GGA-PBEsol predicts that ZrCrNbN3 [Imm2] has a volume of the unit cell (12 atoms) of 124.1 Å³.